First-principles data

compound & symmetry & theory & result \\
\hline
KSrMnBr$_{5}$ & C2/c & r²SCAN+U+rVV10 & unit cell volume 1156 Å³; number of atoms in the cell 32; volume per atom 36.14 Å³ \\
NaLuHf2O6 & Pmm2 & PBEsol & unit-cell volume 133.5 Å³; number of atoms in the cell 10; volume per atom 13.35 Å³ \\
Hf$_{5}$NbFe$_{4}$ & P4/mmm & r2SCAN & unit cell volume 164.0 Å³; number of atoms in the cell 10 \\
Mg2CuAl & P63/mmc & AM05 & volume of the conventional unit cell 138.6 Å³; number of formula units Z 2 \\